{"compound": "MgBaAsF", "space_group": "P4/nmm, #129", "method": "r2SCAN", "volume of the conventional unit cell (8 atoms) [Å³]": 185.8}
{"compound": "PrMn2O5", "space_group": "Pbam", "method": "HSE06", "volume of the unit cell (Z = 4) [Å³]": 373.8}
{"compound": "L12 Zn3Nb", "method": "PET-OMat-S (machine-learned potential)", "volume of the unit cell [Å³]": 61.26, "number of formula units Z": 1, "volume per atom [Å³]": 15.31}
{"compound": "Na2InAlSn4", "space_group": "P21", "method": "r2SCAN", "conventional cell volume [Å³]": 459.0, "number of atoms in the cell": 16, "volume per atom [Å³]": 28.69}